| compound | space group | functional | cell volume V (8 atoms) [Å³] |
|---|---|---|---|
| MgAlSbTe | Pmn21, no. 31 | r²SCAN+rVV10 | 249.7 |